When NaInSe2 (sodium indium selenide) (I-42d, no. 122) (constrained to the NaGaSe2 lattice) is calculated with PBEsol, the static relative permittivity is 9.

When Sc6WO12 (R-3) is calculated with r²SCAN, the static relative permittivity is 30.

We ran r²SCAN on Ca2AlTaO6 (calcium aluminum tantalum oxide) (P21/c, no. 14) and found that its static relative permittivity is 21. Experiment gives Ca(Al0.5Ta0.5)O3 (alloy, perovskite, P21/c) a static permittivity of 20 (ceramic, microwave frequency).

When CaBiAsO6 (P312, no. 149) (+1% (11-20) biaxial strain) is calculated with r²SCAN, the static relative permittivity is 11.

When Ca3Al3N5 (calcium aluminum nitride) (P-1, no. 2) is calculated with r²SCAN, the static relative permittivity is 16.

We ran PBEsol on Al3GaSi2O10 (Pnn2, no. 34) and found that its static relative permittivity is 8.

We ran r²SCAN on Na2PdO3 (sodium palladium oxide) (C2/m, no. 12) and found that its static relative permittivity is 10.

When cobalt sulfate (CoSO4) (Pnma, no. 62) is calculated with r²SCAN+U and HSE06, the static relative permittivity is 8.